r²SCAN gives Bi2 O6 Sr1 in P-31m (under uniaxial strain of +3% in the [11-20] direction, other dimensions fixed) a threshold energy for strong absorption (10 per micrometer) of 2.614 eV, a reflectivity at 589 nm of 17.28 %, a 589 nm refractive index of 2.414, an imaginary part of the refractive index at 589 nm of 0.134, a 193 nm refractive index of 2.070 and an imaginary part of the refractive index at 193 nm of 0.748.
revM06 predicts that hexagonal strontium nickelate in P6_3/mmc (at 6 GPa) has a threshold energy for strong absorption (10 per micrometer) of 5.465 eV, a reflectivity at 589 nm of 14.50 %, a 589 nm refractive index of 2.230, an imaginary part of the refractive index at 589 nm of 0.000, a 193 nm refractive index of 2.324 and an imaginary part of the refractive index at 193 nm of 1.606.
PBEsol predicts that Al1 Cs1 O8 Se2 in P-3m1 (at 8 GPa) has a threshold energy for strong absorption (10 per micrometer) of 4.604 eV, a reflectivity at 589 nm of 9.024 %, a 589 nm refractive index of 1.859, an imaginary part of the refractive index at 589 nm of 0.000, a 193 nm refractive index of 1.827 and an imaginary part of the refractive index at 193 nm of 0.354.
M06 gives Cd1 Pb3 S1 Se3 in Amm2 (ordered Pm structure) a threshold energy for strong absorption (10 per micrometer) of 2.496 eV, a reflectivity at 589 nm of 36.89 %, a 589 nm refractive index of 4.087, an imaginary part of the refractive index at 589 nm of 0.155, a 193 nm refractive index of 0.883 and an imaginary part of the refractive index at 193 nm of 2.042.
mTASK gives thortveitite-type magnesium pyroarsenate ([010] axis strained uniaxially by +2%) a threshold energy for strong absorption (10 per micrometer) of 6.625 eV, a reflectivity at 589 nm of 5.564 %, a 589 nm refractive index of 1.617, an imaginary part of the refractive index at 589 nm of 0.000, a 193 nm refractive index of 1.927 and an imaginary part of the refractive index at 193 nm of 0.084.
N12-SX predicts that Bi2 O6 S1 in Cmce (remark: doubtful: the result may have an error that comes from the set-up or the analysis) has a threshold energy for strong absorption (10 per micrometer) of 3.059 eV.
revTPSS predicts that YInCO in P63mc has a threshold energy for strong absorption (10 per micrometer) of 2.703 eV, a reflectivity at 589 nm of 29.22 %, a 589 nm refractive index of 3.342, an imaginary part of the refractive index at 589 nm of 0.178, a 193 nm refractive index of 2.090 and an imaginary part of the refractive index at 193 nm of 1.919.
rev-vdW-DF2 predicts that Al1 Cl6 In1 in C2 ([100] axis strained uniaxially by +1%) has a threshold energy for strong absorption (10 per micrometer) of 3.917 eV, a reflectivity at 589 nm of 11.32 %, a 589 nm refractive index of 2.014, an imaginary part of the refractive index at 589 nm of 0.000, a 193 nm refractive index of 2.237 and an imaginary part of the refractive index at 193 nm of 0.404.
r²SCAN gives Sr4Zr3O10 in I4/mmm a threshold energy for strong absorption (10 per micrometer) of 4.797 eV, a reflectivity at 589 nm of 12.05 %, a 589 nm refractive index of 2.063, an imaginary part of the refractive index at 589 nm of 0.000, a 193 nm refractive index of 2.445 and an imaginary part of the refractive index at 193 nm of 1.073.
TASK predicts that Cu2 Lu1 O2 Sc1 Se2 in P4mm ([110] axis strained uniaxially by -4.5%) has a threshold energy for strong absorption (10 per micrometer) of 2.828 eV, a reflectivity at 589 nm of 22.80 %, a 589 nm refractive index of 2.828, an imaginary part of the refractive index at 589 nm of 0.000, a 193 nm refractive index of 2.888 and an imaginary part of the refractive index at 193 nm of 1.310.
HSE06 predicts that aluminum sulfide in Pna2_1 has a threshold energy for strong absorption (10 per micrometer) of 4.181 eV, a reflectivity at 589 nm of 18.85 %, a 589 nm refractive index of 2.535, an imaginary part of the refractive index at 589 nm of 0.000, a 193 nm refractive index of 3.252 and an imaginary part of the refractive index at 193 nm of 1.485.
revPBE0 predicts that NiN4H6O4 in C2/m has a threshold energy for strong absorption (10 per micrometer) of 5.611 eV, a reflectivity at 589 nm of 6.897 %, a 589 nm refractive index of 1.712, an imaginary part of the refractive index at 589 nm of 0.000, a 193 nm refractive index of 2.341 and an imaginary part of the refractive index at 193 nm of 0.877.
r²SCAN predicts that Al2 Nb1 O8 Ta1 in P2 has a threshold energy for strong absorption (10 per micrometer) of 4.246 eV, a reflectivity at 589 nm of 14.68 %, a 589 nm refractive index of 2.242, an imaginary part of the refractive index at 589 nm of 0.000, a 193 nm refractive index of 1.938 and an imaginary part of the refractive index at 193 nm of 1.223.
r²SCAN gives alpha-PbO2-type SnO2 in Pbcn a threshold energy for strong absorption (10 per micrometer) of 4.103 eV, a reflectivity at 589 nm of 12.75 %, a 589 nm refractive index of 2.111, an imaginary part of the refractive index at 589 nm of 0.013, a 193 nm refractive index of 2.270 and an imaginary part of the refractive index at 193 nm of 0.582. When SnO2 (rutile, P42/mnm) is measured, the refractive index is 2 (approximate).
r²SCAN gives Cu1 Ga1 S1 Te1 in Cc a threshold energy for strong absorption (10 per micrometer) of 1.844 eV, a reflectivity at 589 nm of 36.89 %, a 589 nm refractive index of 3.704, an imaginary part of the refractive index at 589 nm of 1.161, a 193 nm refractive index of 2.003 and an imaginary part of the refractive index at 193 nm of 2.036.
r²SCAN gives Ag1 O2 Sc1 in C2/m a threshold energy for strong absorption (10 per micrometer) of 3.288 eV, a reflectivity at 589 nm of 18.01 %, a 589 nm refractive index of 2.475, an imaginary part of the refractive index at 589 nm of 0.000, a 193 nm refractive index of 1.613 and an imaginary part of the refractive index at 193 nm of 1.068.